Calculated properties

compound; symmetry; method; remark; result
Ru5RhPt2; P3m1, no. 156; PBEsol; -; "cell volume (Z = 1) 110.5 Å³; volume per atom 13.81 Å³"
B2 ZrRu; Pm-3m, no. 221; PBEsol; -; "unit cell volume (Z = 1) 33.78 Å³; volume per atom 16.89 Å³"
Ba4NaCuO6; C2/m; r2SCAN; -; conventional cell volume (24 atoms) 423.7 Å³
AgFe2SbTe4; Aem2; r2SCAN; doubtful: it relaxed to a cell whose proportions differ from the given one's by over 8%; "unit cell volume 1013 Å³; number of atoms in the cell 32; volume per atom 31.66 Å³"
Hf2PdNi3Al2; P-4m2, no. 115; r2SCAN+rVV10; -; unit-cell volume (8 atoms) 114.6 Å³
Ga2Se2Te; I41md, no. 109; PET-OMat-S (machine-learned potential); -; unit cell volume (20 atoms) 606.8 Å³
Ga17AlO18(AsO4)6; P1; r2SCANh; -; unit-cell volume (66 atoms) 752.4 Å³
Li4CaP2; R-3m, no. 166; PET-OMat-S+D3(BJ) (machine-learned potential); -; "conventional cell volume (hexagonal axes) 325.0 Å³; number of atoms in the cell 21"